First-principles data

Crystal	Symmetry	Theory	Absorption cross section per particle volume (C_abs/V) for a small sphere immersed in water, 400 to 700 nm [μm²/μm³]	Absorption cross section per particle volume (C_abs/V) for a small sphere immersed in water, 700 to 1350 nm [μm²/μm³]
intermetallic Pd2AgZn2	#127	r2SCAN meta-GGA	21	5.4
SrPt2SbAs	#129	r2SCAN meta-GGA	26	6.0
intermetallic Sc5Mg4Cu	#123	r2SCAN meta-GGA	25	6.9
intermetallic V5W5Cr2	#12	r2SCAN meta-GGA	11	4.2
La3Pt7Ga4	C2/m	r2SCAN meta-GGA	15	5.7
NbWTe4 (niobium tungsten telluride)	#8	r²SCAN+rVV10	9.5	6.0
K4NaU3O12 (potassium sodium uranium oxide)	#229	r2SCAN meta-GGA	2.3	1.4
intermetallic Y3Pd8In	#160	r2SCAN meta-GGA	16	5.3